Calculated properties

orthorhombic Ti₄SiN₂ (Cmcm, orthorhombic) | r2SCAN | 300 K resistivity of 8-nm-wide square nanowires from r2SCAN, corrected for spin-orbit interaction where applicable: 37.1 μΩ cm | τ_Drude (300 K, r2SCAN, SOC-corrected where applicable): 11.2 fs | r2SCAN Ziman electron-phonon resistivity at 77 K, SOC-corrected where applicable: 3.74 μΩ cm | plasma energy ħω_p calculated with r2SCAN, including any SOC shift: 3.04 eV | temperature coefficient of the phonon-limited resistivity at 300 K (r2SCAN, with any spin-orbit correction): 0.433 % per K | electrical resistivity anisotropy ratio (max/min): 3.40
trigonal Be₁₅Pd₂Li (P3m1, trigonal) | r2SCAN | 300 K resistivity of 8-nm-wide square nanowires from r2SCAN, corrected for spin-orbit interaction where applicable: 34.4 μΩ cm | τ_Drude (300 K, r2SCAN, SOC-corrected where applicable): 22.3 fs | r2SCAN Ziman electron-phonon resistivity at 77 K, SOC-corrected where applicable: 0.95 μΩ cm | plasma energy ħω_p calculated with r2SCAN, including any SOC shift: 3.16 eV | temperature coefficient of resistivity (TCR) due to electron-phonon scattering at 300 K: 0.512 % per K | resistivity along the most resistive direction divided by that along the least resistive (r²SCAN, any spin-orbit correction included): 5.43